Simulation summary

InAlN2 [R-3m], at 12 GPa; r²SCAN0; calculated direct band gap 5.119 eV [expt.: Al0.5In0.5N (alloy, wurtzite, P63mc): optical gap 2.56 eV (film, sputtered on sapphire, degenerate n-type 10^20-10^21 cm-3, Burstein-Moss shifted)]